Y3AlS6 in Cmc21 by r2SCAN meta-GGA -> ε$_s$ 12
CdIn$_2$GeSbAs$_3$ in #8, +1.5% uniaxial strain along [010], other dimensions held by r2SCAN meta-GGA -> elastic strain energy 1.864 meV per atom, applied uniaxial stress (σ > 0 for tension) 1.379 GPa
LaTaNi$_2$Ge$_2$ in #164 by HSEsol+SOC -> density of states within about 0.2 eV of the Fermi energy 0.490 states/eV per atom
Sr$_2$Sn in #62 by r2SCAN meta-GGA -> modulus of rigidity (G) 16 GPa, Young's modulus of elasticity 40 GPa
KTlPb$_2$Br$_6$ in #146 by DFT (PBEsol) -> hole conductivity effective mass (directional harmonic mean) 0.398 m0, median optical transition energy E$_{med}$ 5.096 eV
BaMnP$_2$O$_7$ in #14 by HSE06 hybrid DFT -> calculated E$_g$^dir 5.48 eV
Y$_2$AuAs in #63 by r2SCAN meta-GGA -> centroid of the occupied As 4p PDOS (E$_F$ = 0) -2.68 eV
LiPr4Ge4 in Pnma by r2SCAN meta-GGA -> density of states at the Fermi level 0.42 per eV per atom